Computed values

* CeAsS (P4/nmm, #129): PBE+D3 (remark: other calculations of this phase find no net moment) total spin moment 0.64 μB/formula unit
* perovskite YGaO₃ (Pnma, #62): r²SCAN total spin moment 0.00 μB/formula unit
* CuAl2 (Fddd): r²SCAN total spin moment 0.00 μB/formula unit
* TaTi2O6 (P-31c): r²SCAN (remark: another spin order may be lower) total spin moment 1.00 μB/formula unit
* MnAlO2Cl2 (Pmm2): HSE (remark: another spin order may be lower) total spin moment 4.00 μB/formula unit
* Fe₂O₃ (R3̄c, #167): r²SCAN (remark: other calculations of this phase find no net moment) total spin moment 2.0 μB/formula unit
* LiHfCu4 (F-43m): r²SCAN total spin moment 0.00 μB/formula unit
* HfTiReAl (F-43m): r²SCAN total spin moment 0.00 μB/formula unit
* Bi₅GaSi₆O₂₁ (P1, #1): B3LYP total spin moment 0.00 μB/formula unit
* Pr₃NbO₄Br₆ (P6₃/m, #176): r2SCAN+rVV10 (remark: 4f moments left out) total spin moment 0.00 μB/formula unit
* LaSm3N4 (Pm-3m): r²SCAN (remark: another spin order may be lower) total spin moment 15.00 μB/formula unit
* CsLa2CuTeSe3 (Cmcm): r2SCAN+rVV10 total spin moment 0.00 μB/formula unit
* CrPuO₄(OH)₂ (P1̄, #2): r²SCAN total spin moment 4.0 μB/formula unit
* LuCuO₂ (P6₃/mmc, #194): r²SCAN total spin moment 0.00 μB/formula unit
* Ca₂Ru₂Al (Cmce, #64): r²SCAN total spin moment 0.00 μB/formula unit
* Ba₃Al₅ (P6₃/mmc, #194): r²SCAN total spin moment 0.00 μB/formula unit
* double perovskite Ca₂CoWO₆: r2SCAN+U total spin moment 0.00 μB/formula unit
* CsTi₂Sb₂H (P4/mmm, #123): GGA-PBEsol total spin moment 0.00 μB/formula unit
* HfTi₂N (Cmmm, #65): r²SCAN total spin moment 0.00 μB/formula unit
* Ca₈HgGe₁₅O₄₀ (P1, #1): r2SCANh total spin moment 0.00 μB/formula unit
* LaLu3Ti4O14 (R32): GGA-PBEsol total spin moment 0.00 μB/formula unit
* LiFe3NiP12 (R-3): r²SCAN total spin moment 0.00 μB/formula unit
* Fe(OH)₃ (Cc, #9): r²SCAN total spin moment 0.00 μB/formula unit
* Cu(HSeO₃)₂·2H₂O (P2₁/c, #14): r2SCAN+rVV10 total spin moment 0.00 μB/formula unit